{"formula": "Fe2Mo3O8", "sg": "P63mc", "xc": "BEEF-vdW", "cell volume (26 atoms) [Å³]": 295.9}
{"formula": "ilmenite-type zinc metastannate", "xc": "DFT (PBEsol)", "conventional cell volume (hexagonal axes) [Å³]": 343.6, "number of atoms in the cell": 30}
{"formula": "rhombohedral InAlO₃", "sg": "R3m, No. 160", "xc": "DFT (r2SCAN)", "volume of the conventional unit cell (hexagonal axes, Z = 3) [Å³]": 163.0}
{"formula": "orthorhombic Nb₂AlGa", "sg": "F222, No. 22", "xc": "MACE-MPA-0 (machine-learned potential)", "volume of the unit cell [Å³]": 531.7, "number of atoms in the cell": 32}
{"formula": "orthorhombic Al₃Ni₂", "sg": "Immm, No. 71", "xc": "BEEF-vdW", "unit cell volume [Å³]": 134.6, "number of atoms in the cell": 10}
{"formula": "trigonal RbLaSnBr₆", "sg": "P312, No. 149", "xc": "DFT (r2SCAN)", "unit-cell volume (Z = 1) [Å³]": 376.6}
{"formula": "orthorhombic SiPtO₄", "sg": "Cmmm, No. 65", "xc": "optB88-vdW", "conventional cell volume [Å³]": 116.1, "number of atoms in the cell": 12}
{"formula": "tetragonal Al₈Sn", "sg": "I4/mmm, No. 139", "xc": "DFT (r2SCAN)", "conventional cell volume [Å³]": 308.5, "number of formula units Z": 2}